r2SCAN meta-GGA run on Ba₃SiO (space group Pm3̄m) finished: formation energy = -1.38 eV/atom
r2SCAN meta-GGA run on hafnium oxysulfide (space group P2₁3) finished: net magnetic moment = 0.00 μB/atom
r2SCAN meta-GGA run on Ag₂VO₃F (space group P2₁/c) finished: mean Bader basin volume (Ag) = 17.5 Å³, mean Bader basin volume (V) = 6.9 Å³, mean Bader basin volume (O) = 12.5 Å³, mean Bader basin volume (F) = 11.5 Å³
r2SCAN+rVV10 run on CsRbSr₂Bi₂ (space group P4mm) finished: quadrupole coupling size (Rb) = 2.76 MHz, highest NQR line (Rb) = 1.38 MHz, field gradient Vzz (Sr) = 2.84 ×10²¹ V/m², field gradient's asymmetry (Sr) = 0.06, quadrupole coupling size (Sr) = 20.9 MHz, highest NQR line (Sr) = 3.49 MHz
r2SCAN meta-GGA run on LaRhAs (space group I41md) finished: superconducting gap = 0.29 meV, gap spread = 26 %, London penetration depth = 82 nm, coherence length = 180 nm, Sommerfeld coefficient with phonon enhancement = 5.5 mJ/(K² mol of formula units), states of both spins at Fermi level = 0.48 per eV per atom
r2SCAN+rVV10 run on C₁₂H₁₄F₃NO₄SSn (space group P1̄) finished: mean Bader basin volume (F) = 15.3 Å³
r2SCAN meta-GGA run on Ca₂PoF₂ (space group I4/mmm) finished: volume = 20.3 Å³/atom
r2SCAN meta-GGA run on Ba₂Ir₄Sn₅ (space group Cmcm) finished: computed least direct gap = 0.25 eV, computed band gap with spin-orbit coupling = 0.12 eV